RuP3 (space group P-1), self-localized electron | DFT (r2SCAN) (remark: no self-trapped carrier was found) | trapping energy: 0.00 eV